First-principles data

We ran HSE06 on ZnNiCoO(PO<sub>4</sub>)<sub>2</sub> [Pnma, no. 62] and found that its theoretical least direct gap is 1.70 eV.